{"compound": "Ga2NiEr", "space_group": "Cmcm", "method": "DFT (r2SCAN)", "field gradient Vzz (Ni) [×10²¹ V/m²]": 3.22, "field gradient's asymmetry (Ni)": 0.56, "quadrupole coupling size (Ni) [MHz]": 12.6, "highest NQR line (Ni) [MHz]": 6.62, "field gradient Vzz (Ga) [×10²¹ V/m²]": 6.22, "field gradient's asymmetry (Ga)": 0.07}